Simulation summary

Crystal  Method  Result
hexagonal Ti(0001) grown on cubic AlSb(111)A, coincidence cell 2  r2SCAN+rVV10  shortest nearest-neighbour distance across the interface 2.67 Å; interface dipole 0.649 eV
tetragonal AlInAs₂(001) [zincblende (100)] grown on cubic PtP₂(100)  r2SCAN+rVV10  shortest nearest-neighbour distance across the interface 2.37 Å
Aea2 Si2CN4(100) on Ia-3 In2O3(100)  r2SCAN+rVV10  shortest nearest-neighbour distance across the interface 1.57 Å
hexagonal Os(0001) grown on monoclinic Y₂SiO₅(111̄)  r2SCAN+rVV10  shortest nearest-neighbour distance across the interface 2.01 Å; interface dipole 2.02 eV